{"compound": "LaMg2Pt4Al intermetallic", "space_group": "No. 166", "method": "r2SCAN meta-GGA", "total DOS at the Fermi energy calculated with SOC [per eV per atom]": 0.49, "E_coh (SOC) [eV per atom]": 4.90}
{"compound": "baddeleyite (ZrO2)", "system": "substitutional N on the O site paired with substitutional La on the Zr site", "method": "HSE06 hybrid DFT", "remark": "the host may rearrange around La_Zr–N_O(+6); La_Zr–N_O(+6) may not be converged; shallow levels aren't counted", "highest stable charge state [e]": 6}
{"compound": "alpha-Ti", "space_group": "No. 194", "system": "+0.5% uniaxial strain along [11-20]", "method": "MACE-MPA-0 (machine-learned potential)", "ΔE vs. the undeformed cell [meV atom⁻¹]": 0.096, "uniaxial tensile stress (negative in compression) [GPa]": 0.342}
{"compound": "CdGa4P4S", "space_group": "No. 160", "system": "holes", "method": "HSE06 with spin–orbit coupling", "(S²σ/τ)_max at T = 300 K [×10¹⁰ W/(m K² s)]": 5.8, "(S²σ/τ)_max at T = 600 K [×10¹⁰ W/(m K² s)]": 18, "(S²σ/τ)_max at T = 900 K [×10¹⁰ W/(m K² s)]": 36}
{"compound": "L12 TiPt3", "space_group": "Pm-3m", "system": "Y substituting for Ti, 1 in 8", "method": "DFT-LDA", "remark": "doubtful: it includes the strain energy of another functional's geometry", "substitution energy E_sub [eV]": -0.73}
{"compound": "Mg2InSn3 intermetallic", "space_group": "No. 123", "method": "r2SCAN meta-GGA", "Sn 5p electron count per atom (filled states)": 3.0, "band center ε_5p − EF of occupied Sn states [eV]": -3.02}
{"compound": "hafnium zirconium gold nitride (Hf2ZrAuN)", "space_group": "No. 123", "method": "r2SCAN meta-GGA", "reflectivity at 450 nm [%]": 54, "reflectivity at 550 nm [%]": 53, "reflectivity at 633 nm [%]": 49, "reflectivity at 650 nm [%]": 49}
{"compound": "indium tin sulfide (In2SnS)", "space_group": "No. 122", "method": "PET-OMat-S (machine-learned potential)", "c44 [GPa]": 20.32, "ν_VRH": 0.318, "longitudinal wave velocity of the polycrystalline aggregate [km s⁻¹]": 3.344, "isotropic aggregate VS [km s⁻¹]": 1.729, "θD from the mean sound velocity [K]": 180.9}
{"compound": "InGaZnO4", "space_group": "P2/m", "system": "Hf on In's site next to Zn on Ga's site, an ordered alloy", "method": "HSE06 hybrid DFT", "E_bind (isolated defects minus complex) for Fermi level at the valence band maximum [eV]": 0.07, "E_bind (isolated defects minus complex) for Fermi level in the middle of the gap [eV]": 0.36, "E_bind (isolated defects minus complex) for Fermi level at the conduction band minimum [eV]": 0.36, "E_bind (isolated defects minus complex) for neutral pair from neutral constituents [eV]": 2.73}
{"compound": "Chevrel phase InMo6Se8", "space_group": "No. 148", "method": "r2SCAN meta-GGA", "shortest Mo–Se bond length [angstrom]": 2.51, "shortest In–Se bond length [angstrom]": 2.95}
{"compound": "Si(001)/Sc3Si5(11-20) heterointerface with Se atoms occupying Si sites", "system": "1.12×10¹⁴ per cm²", "method": "r2SCAN meta-GGA", "remark": "an idealized interface; this method failed its lab check", "energy relative to the main interface site (Si site, third atomic layer of Sc3Si5) [eV]": 0.00, "energy on the Si site in the fourth atomic layer of Sc3Si5 relative to the main interface site [eV]": 0.49, "E_rel (Si site, Sc3Si5 interior, main interface site = 0) [eV]": 0.58}
{"compound": "BeZnSi2As4", "space_group": "No. 82", "system": "substitutional Li on the Be site", "method": "r2SCAN with HSE06 band edges", "ε(0/-) − Ev [eV]": 0.05, "Ec − ε(0/-) [eV]": 1.71}
{"compound": "Ta2NiSe5", "space_group": "Cmcm", "method": "r2SCAN+rVV10", "worst-axis resistivity scaling figure of merit ρ0 × λ [×10⁻¹⁶ Ω m²]": 633}
{"compound": "La3SbO7", "space_group": "No. 2", "method": "r2SCAN meta-GGA", "Pugh ratio (K/G)": 2.21, "longitudinal sound velocity [km s⁻¹]": 5.96, "transverse sound velocity [km s⁻¹]": 3.17, "vm [km s⁻¹]": 3.54, "θD [K]": 425, "amorphous limit of the lattice thermal conductivity [W/m·K]": 1.1}
{"compound": "Fe6RhPd12 intermetallic", "space_group": "No. 148", "method": "r2SCAN meta-GGA", "on-site magnetic moment m_Fe [μ_B]": 3.37, "on-site magnetic moment m_Rh [μ_B]": 0.95}
{"compound": "ZrTi2Si3", "space_group": "I4/mmm", "method": "GGA-PBEsol", "enthalpy of formation [eV per atom]": -0.45}
{"compound": "Mg5PdAl intermetallic", "space_group": "No. 123", "method": "r2SCAN meta-GGA", "bare plasma frequency ωpl [eV]": 6.13, "Fermi velocity vF (rms) [×10⁵ m/s]": 9.51, "product of resistivity and mean free path [×10⁻¹⁶ Ω m²]": 13.0, "lowest free-carrier plasma energy [eV]": 5.74, "maximum plasma frequency [eV]": 6.32, "electrical resistivity times electron mean free path (ρ·λ) for transport along the best axis [×10⁻¹⁶ Ω m²]": 12.3}
{"compound": "Fm-3m Cu(110)/Fd-3m Gd2Ti2O7(110), fit 2", "method": "r2SCAN+rVV10", "d_min (film–substrate) [angstrom]": 1.94, "interface dipole potential step ΔV [eV]": 1.36}
{"compound": "Cs3Mn4P12O36", "space_group": "Cm", "method": "r2SCAN+U", "D_calc [g/cm3]": 3.20}
{"compound": "Rb2SiAs2", "space_group": "No. 72", "method": "r2SCAN+rVV10", "ΔE_hull [meV atom⁻¹]": 0.0, "E_coh [eV per atom]": 3.10, "D_calc [g/cm3]": 3.66}
{"compound": "Pt3CuAl2 intermetallic", "space_group": "No. 123", "method": "HSE06 hybrid DFT", "wavenumber of the lowest-lying optical phonon at the Brillouin zone centre (negative if imaginary) [cm-1]": 67.98}
{"compound": "CaPd intermetallic", "space_group": "No. 62", "method": "r2SCAN meta-GGA", "Ca 3d partial density of states at the Fermi level per eV per Ca atom": 0.26, "Pd 4d partial density of states at the Fermi level per eV per Pd atom": 0.090}
{"compound": "potassium silver nickel bromide (K2AgNiBr6)", "space_group": "No. 87", "method": "r2SCAN+U+rVV10", "worst-axis resistivity scaling figure of merit ρ0 × λ [×10⁻¹⁶ Ω m²]": 326, "current spin polarisation P [%]": 100}
{"compound": "barium copper indium silicide (BaCuInSi2)", "space_group": "No. 119", "system": "on the lattice of BaCuAlSi2", "method": "GGA-PBEsol", "wavenumber of the lowest-lying optical phonon at the Brillouin zone centre (negative if imaginary) [cm-1]": 36.29}
{"compound": "FeRhAl2 intermetallic", "space_group": "No. 123", "method": "r2SCAN meta-GGA", "ε″ (interband, 3 eV)": 8.6, "ε″ (interband, 5 eV)": 8.3}
{"compound": "magnesium indium vanadium sulfide (Mg2In3VS8)", "space_group": "No. 166", "method": "r2SCAN meta-GGA", "conduction-band effective mass [m_0]": 5.80}
{"compound": "Ba5Cd2Sb4O2", "space_group": "No. 12", "method": "r2SCAN+rVV10", "shear elastic modulus [GPa]": 24.7, "Young's modulus of elasticity [GPa]": 62.5, "Poisson's ratio (μ)": 0.27, "D_calc [g/cm3]": 6.20, "hydrostatic bulk modulus [GPa]": 43.0, "universal anisotropy index A^U": 1.1}
{"compound": "L10 FePt", "space_group": "No. 123", "system": "(100)-oriented surface, Fe termination above Pt", "method": "r2SCAN meta-GGA", "WF [eV]": 3.90}
{"compound": "gold scandium oxide (Au3ScO6)", "space_group": "No. 2", "system": "temperature: 900, bands: hse06, carriers: electrons, doping: 19", "method": "perturbation theory (r2SCAN)", "electronic relative permittivity εel provided to AMSET": 6.5}
{"compound": "MnFe2PdNi2 intermetallic", "space_group": "No. 99", "method": "PBEsol+SOC", "DOS within ~0.2 eV of EF [states/eV per atom]": 0.848, "maximum local spin moment [μ_B]": 3.515, "magnitude of the largest atomic orbital magnetic moment [μ_B]": 0.067}
{"compound": "La2Ag6Al3 intermetallic", "space_group": "No. 189", "method": "r2SCAN meta-GGA", "ε″ (interband, 3 eV)": 7.2, "ε″ (interband, 5 eV)": 7.3}
{"compound": "V5Ag intermetallic", "space_group": "No. 65", "method": "PET-MAD-S 1.6 (machine-learned potential)", "wavenumber of the lowest-lying optical phonon at the Brillouin zone centre (negative if imaginary) [cm-1]": 99.01}